First-principles data

Crystal  Symmetry  Functional  Result
orthorhombic BeZnTe₂  Pna2₁  r2SCAN with spin–orbit coupling  SO split-off energy 0.91 eV; hole-band spin splitting 0.00 meV; conduction-band spin splitting Δc 0.00 meV; conduction-band spin-splitting constant α 0.23 eV Å
tetragonal BiAl₂P  I4̄2d  r2SCAN with spin–orbit coupling  SO split-off energy 1.17 eV; hole-band spin splitting 5 meV; linear-in-k valence-band spin-splitting parameter 0.21 eV Å; conduction-band spin splitting Δc 0.00 meV
Ca6SeS5  C2/m  r2SCAN with spin–orbit coupling  SO split-off energy 0.16 eV; hole-band spin splitting 0.00 meV; linear-in-k valence-band spin-splitting parameter 0.00 eV Å; conduction-band spin splitting Δc 0.00 meV; conduction-band spin-splitting constant α 0.00 eV Å
cubic perovskite CaKCl₃  -  r2SCAN with spin–orbit coupling  SO split-off energy 0.064 eV; hole-band spin splitting 0.00 meV; linear-in-k valence-band spin-splitting parameter 0.00 eV Å; conduction-band spin splitting Δc 0.00 meV; conduction-band spin-splitting constant α 0.00 eV Å
cubic MgSrBaTeO₆  F4̄3m  r2SCAN with spin–orbit coupling  SO split-off energy 0.018 eV; hole-band spin splitting 0.00 meV; conduction-band spin splitting Δc 0.00 meV
trigonal CuYSeS  P3m1  r2SCAN with spin–orbit coupling  SO split-off energy 0.10 eV; hole-band spin splitting 0.00 meV; linear-in-k valence-band spin-splitting parameter 0.09 eV Å; conduction-band spin splitting Δc 0.00 meV
ZnInAlTe4  I-4  r2SCAN with spin–orbit coupling  SO split-off energy 0.81 eV; hole-band spin splitting 0.00 meV; linear-in-k valence-band spin-splitting parameter 0.06 eV Å; conduction-band spin splitting Δc 0.00 meV; conduction-band spin-splitting constant α 0.13 eV Å
orthorhombic CdSrNa₂As₂  Pmc2₁  r2SCAN with spin–orbit coupling  SO split-off energy 0.24 eV; hole-band spin splitting 13 meV; linear-in-k valence-band spin-splitting parameter 0.65 eV Å; conduction-band spin splitting Δc 0.00 meV
orthorhombic ZnSr₂As₂  Cmc2₁  r2SCAN with spin–orbit coupling  SO split-off energy 0.22 eV; hole-band spin splitting 0.00 meV; linear-in-k valence-band spin-splitting parameter 0.14 eV Å; conduction-band spin splitting Δc 0.00 meV; conduction-band spin-splitting constant α 0.12 eV Å
CsNaSnF6  P312  r2SCAN with spin–orbit coupling  SO split-off energy 0.069 eV; hole-band spin splitting 0.00 meV; conduction-band spin splitting Δc 0.00 meV
tetragonal BaLi₂Br₄  I4̄2d  r2SCAN with spin–orbit coupling  SO split-off energy 0.37 eV; hole-band spin splitting 0.00 meV; conduction-band spin splitting Δc 0.00 meV
cubic Ca₃SbBr₃  Pm3̄m  r2SCAN with spin–orbit coupling  SO split-off energy 0.52 eV; hole-band spin splitting 0.00 meV; linear-in-k valence-band spin-splitting parameter 0.00 eV Å; spin-orbit split-off energy of the conduction band 0.006 eV; conduction-band spin splitting Δc 0.00 meV